Calculated properties

formula & symmetry & method & result \\
\hline
MoRu5Si4 & P4/mmm & DFT-PBEsol & unit-cell volume (Z = 1) 126.9 Å³ \\
Gd$_{2}$O$_{2}$Te & I4/mmm & DFT-PBE & unit-cell volume 200.6 Å³; number of atoms in the cell 10 \\
TiNiCuIn & F-43m & HSEsol & unit-cell volume (Z = 4) 223.5 Å³ \\
Nb$_{3}$Cu$_{2}$Bi$_{2}$ & I4/mmm & DFT-r2SCAN & unit-cell volume 292.7 Å³; number of atoms in the cell 14 \\
BaNiSn3 & I4mm & DFT-HSE06 & unit-cell volume (10 atoms) 253.8 Å³ \\
tetragonal PtS & - & PET-OMAD-S (machine-learned potential) & unit-cell volume 73.18 Å³; number of atoms in the cell 4 \\
CsKNaSb & R3m & r2SCANh & unit-cell volume (hexagonal axes, 12 atoms) 466.4 Å³ \\
AuCo$_{4}$Al$_{5}$ & Cm & DFT-PBEsol & unit-cell volume 265.1 Å³; number of formula units Z 2; volume per atom 13.25 Å³ \\
Ca$_{2}$Cu$_{3}$Si & R$\bar{3}$m & DFT (LDA) & unit-cell volume (hexagonal axes) 288.2 Å³; number of atoms in the cell 18 \\
Pd10Au2In3Bi & Pmmm & PET-OMAD-S (machine-learned potential) & unit-cell volume 259.3 Å³; number of formula units Z 1; volume per atom 16.21 Å³ \\
SnS & P$\bar{6}$m2 & MS-PBEl & unit-cell volume 49.47 Å³; number of atoms in the cell 2 \\
BaHfWO$_{6}$ & P312 & DFT-r2SCAN & unit-cell volume 142.2 Å³; number of formula units Z 1 \\
FeSnNi$_{6}$ & P4/mmm & DFT-r2SCAN & unit-cell volume 187.9 Å³; number of formula units Z 2 \\
Ir$_{2}$PtNi & I$\bar{4}$m2 & DFT-r2SCAN & unit-cell volume (8 atoms) 108.7 Å³ \\
MgPd$_{3}$N$_{3}$F$_{3}$ & Pm & DFT-PBE & unit-cell volume 136.8 Å³; number of formula units Z 1; volume per atom 13.68 Å³ \\
V$_{3}$NbMn$_{2}$ & P4/mmm & DFT-PBEsol & unit-cell volume (6 atoms) 76.56 Å³; volume per atom 12.76 Å³ \\
La$_{5}$TlS$_{4}$ & I4/m & PET-MAD-S 1.6 (machine-learned potential) & unit-cell volume (20 atoms) 548.6 Å³ \\
FeAl$_{3}$O$_{6}$ & Pm & DFT-r2SCAN & unit-cell volume (Z = 1) 104.3 Å³ \\
AuAg$_{2}$Sb & P3m1 & DFT-r2SCAN & unit-cell volume (Z = 1) 79.53 Å³; volume per atom 19.88 Å³ \\
Y$_{3}$BiO & Pm$\bar{3}$m & MS-B86bl & unit-cell volume (5 atoms) 112.1 Å³ \\
Sc$_{2}$TiO & P6$_{3}$/mmc & DFT-PBEsol & unit-cell volume 124.1 Å³; number of atoms in the cell 8 \\
Ir$_{2}$PbGe & P$\bar{6}$m2 & rev-vdW-DF2 & unit-cell volume 77.53 Å³; number of formula units Z 1 \\
PdPt$_{3}$Al$_{8}$ & Pm$\bar{3}$m & PET-OMAD-S (machine-learned potential) & unit-cell volume 204.7 Å³; number of atoms in the cell 12 \\
B1 TaC & - & DFT-PBEsol & unit-cell volume 87.55 Å³; number of atoms in the cell 8 \\